[r2SCAN+rVV10 with HSE06 band edges] NbAg₃Se₂S₂ (Cmm2), H interstitial (Hᵢ): ZPL (e⁻ capture at q = +1) = 1.23 eV, relaxation energy E_rel (electron capture, initial charge +1) = 0.20 eV, mean phonon energy Eph for capture of an electron by the +1 charge state = 75 meV, classical barrier height Eb for radiationless electron capture at defect charge +1 = 1.30 eV, free-to-bound emission peak (radiative electron capture, initial q = +1) = 1.03 eV, full width at half maximum of the emission band at room temperature for electron capture at charge +1 = 0.31 eV
[r2SCAN with HSE06 band edges] Ba₃SiO₅ (I4/mcm), N at the O position (N_O), Wyckoff position 16l (0.13, 0.63, 0.34): ZPL (e⁻ capture at q = 0) = 3.51 eV, relaxation energy E_rel (electron capture, initial charge 0) = 1.07 eV, mean phonon energy Eph for capture of an electron by the 0 charge state = 61 meV, lower-bound estimate of the Huang–Rhys parameter S for electron trapping in charge state 0 = 17.6, classical barrier height Eb for radiationless electron capture at defect charge 0 = 1.40 eV, free-to-bound emission peak (radiative electron capture, initial q = 0) = 2.45 eV